Al8 Cr4 La1 (I4/mmm, No. 139) was studied in r²SCAN, where its largest site-resolved magnetic moment equals 3.02 μ_B, its J_s equals 0.00 T, its absolute spin polarisation at the Fermi level equals 0.00 % and its min(E_non-FM) − E_FM equals -403 meV per magnetic atom.
Within r²SCAN, Al1 Hf1 Sc1 (Cmmm, No. 65) (remark: the magnetic order is undecided) is found to have a largest site-resolved magnetic moment of 0.16 μ_B, a J_s of 0.00 T, an absolute spin polarisation at the Fermi level of 0.00 % and a min(E_non-FM) − E_FM of 0.0 meV per magnetic atom.
Co2TaGa (Fm-3m) was studied in r²SCAN, where its largest site-resolved magnetic moment equals 1.16 μ_B, its J_s equals 0.45 T, its absolute spin polarisation at the Fermi level equals 100 % and its min(E_non-FM) − E_FM equals 130 meV per magnetic atom.
MnFe2O4 (R-3m) was studied in r²SCAN+U+rVV10, where its largest site-resolved magnetic moment equals 4.06 μ_B, its J_s equals 0.00 T and its min(E_non-FM) − E_FM equals -250 meV per magnetic atom. In experiments on MnFe2O4 (spinel, Fd-3m), the ordered moment is 4.6 μB (for Mn, 4.2 K, tetrahedral A site, neutron diffraction) and the saturation magnetisation is 0.515 T (290 K).
In1 Mn1 Pd4 (P2/m, No. 10) was studied in r²SCAN, where its largest site-resolved magnetic moment equals 4.17 μ_B, its J_s equals 0.00 T, its absolute spin polarisation at the Fermi level equals 0.00 % and its min(E_non-FM) − E_FM equals -36 meV per magnetic atom.
Within r²SCAN, double perovskite Sr2ZnIrO6 (P2_1/c, No. 14) is found to have a largest site-resolved magnetic moment of 1.15 μ_B, a J_s of 0.00 T and a min(E_non-FM) − E_FM of -40 meV per magnetic atom.
Ca1 Ga2 Te6 W1 (P-31m, No. 162) was studied in r²SCAN, where its largest site-resolved magnetic moment equals 1.08 μ_B, its J_s equals 0.00 T, its absolute spin polarisation at the Fermi level equals 0.00 % and its min(E_non-FM) − E_FM equals -57 meV per magnetic atom.
Within r²SCAN, MgRuO4 (Cmcm) is found to have a largest site-resolved magnetic moment of 0.76 μ_B, a J_s of 0.00 T and a min(E_non-FM) − E_FM of -12 meV per magnetic atom.
Ac2CuFeO6 (R-3) was studied in r²SCAN+U, where its largest site-resolved magnetic moment equals 3.73 μ_B, its J_s equals 0.28 T and its min(E_non-FM) − E_FM equals 129 meV per magnetic atom.
Au2 O5 Ru1 (P2_1/m, No. 11) was studied in r²SCAN, where its largest site-resolved magnetic moment equals 0.77 μ_B, its J_s equals 0.00 T, its absolute spin polarisation at the Fermi level equals 0.00 % and its min(E_non-FM) − E_FM equals -101 meV per magnetic atom.
Fe5 Ni7 (C2/m, No. 12) was studied in r²SCAN, where its largest site-resolved magnetic moment equals 3.01 μ_B, its J_s equals 1.68 T, its absolute spin polarisation at the Fermi level equals 57 % and its min(E_non-FM) − E_FM equals 65 meV per magnetic atom.
La2NiInO6 (Pmc21) was studied in r²SCAN+U (remark: the magnetic order is undecided), where its largest site-resolved magnetic moment equals 1.25 μ_B, its J_s equals 0.09 T, its absolute spin polarisation at the Fermi level equals 100 % and its min(E_non-FM) − E_FM equals 0.0 meV per magnetic atom.